La4RhAg3 (space group Pmm2) by r2SCAN meta-GGA -> cell volume V 220.8 Å³, number of formula units Z 1
Sc6Au5Zn (space group #65) by r2SCAN meta-GGA -> cell volume V 462.5 Å³, number of atoms in the cell 24
ammonium chloride (space group #215) by PET-MAD-S 1.6 (machine-learned potential) -> cell volume V (Z = 1) 57.05 Å³
half-Heusler ZrPdPb by r2SCAN meta-GGA -> cell volume V 266.9 Å³, number of formula units Z 4
Ni3Fe2Pt (space group #1) by GGA-PBEsol -> cell volume V (Z = 1) 69.43 Å³
HgMgSeTe (space group R3m) by MACE-MPA-0 (machine-learned potential) -> cell volume V (hexagonal axes) 310.9 Å³, number of formula units Z 3, volume per atom 25.91 Å³
GeP2 (space group Cmc21) by r2SCAN meta-GGA -> cell volume V 567.4 Å³, number of formula units Z 8
Tl3ClBr2 (space group #164) by GGA-PBEsol -> cell volume V (Z = 1) 204.3 Å³
VReP2 (space group #164) by SOGGA -> cell volume V (Z = 1) 52.51 Å³
Cd5Se3Te2 (space group #44) by HSE06 hybrid DFT -> cell volume V 628.0 Å³, number of formula units Z 2, volume per atom 31.40 Å³
tantala (space group #141) by r2SCAN meta-GGA -> cell volume V (28 atoms) 386.4 Å³, volume per atom 13.80 Å³
Ba2ThSe6 (space group #141) by r²SCAN+rVV10 -> cell volume V 1069 Å³, number of atoms in the cell 36, volume per atom 29.69 Å³